Simulation summary

With mBEEF, we obtain for IrCr7 (No. 139) (remark: doubtful) a net spin moment of 0.39 Bohr magnetons per atom.